We ran r2SCAN on TiAl₂ on top of CdS(101̄0) and found that its interface energy per unit area is 0.49 J/m². We ran r2SCAN on Ta₂Si on top of Si(001), with H segregation and found that its interface energy per unit area is 1.42 J/m². When WNi₄ on top of N-terminated diamond(001) is calculated with r2SCAN, the interface energy per unit area is 2.46 J/m². When LaTe on top of Si(001) is calculated with r2SCAN, the interface energy per unit area is 0.72 J/m². When La3Se4 on CdSe(0001) is calculated with r2SCAN, the interface energy per unit area is 0.03 J/m². When Rh on top of 6H-SiC(0001̄) is calculated with r2SCAN, the interface energy per unit area is -0.27 J/m². When V₃Pt on top of GaN(0001) is calculated with r2SCAN, the interface energy per unit area is 0.94 J/m². When ErH2 on AlN(10-10) is calculated with r2SCAN, the interface energy per unit area is 1.82 J/m².